Computed values

Task: estimate the r2SCAN result for alpha-silver antimony sulfide (C2/c, monoclinic) (temperature: 300 K).
Answer: frequency below which phonons contribute 50% of κ_L 22 1/cm and frequency below which phonons contribute 90% of κ_L 82 1/cm

Task: estimate the r2SCAN result for Sn4Se3Te (R-3m) (-0.75% biaxial strain in the (0001) plane).
Answer: E_strained − E_unstrained 0.783 meV/atom and mean in-plane stress (negative in compression) -0.555 GPa